Simulation summary

We ran r²SCAN on In7Ni4Y3 in #12 and found that its Drude plasma energy ħΩ_p is 3.43 eV, its vF,rms is 4.39 ×10⁵ m/s, its bulk resistivity × electron mean free path is 19.5 ×10⁻¹⁶ Ω m², its minimum plasma frequency is 2.48 eV, its ωp,max is 4.69 eV and its resistivity scaling figure of merit ρλ for the best axis is 10.7 ×10⁻¹⁶ Ω m².
When F incorporated on the Te sublattice (F_{Te}) in sphalerite-type cadmium telluride is calculated with HSE (remark: shallow levels aren't counted), the maximum stable charge is 1 e and the lowest stable charge state q_min is -1 e.
We ran r²SCAN on AlO6Sr2Zr in #139 and found that its average DOS within approximately ±0.4 eV of the Fermi level is 0.470 states/eV per atom.
When Cu2Pd3Sr3 in #63 is calculated with r²SCAN, the Pd 4d orbital occupancy per atom is 9.7, the occupied Pd 4d band center relative to the Fermi level is -2.64 eV, the Cu 3d orbital occupancy per atom is 9.8 and the occupied Cu 3d band center relative to the Fermi level is -2.49 eV.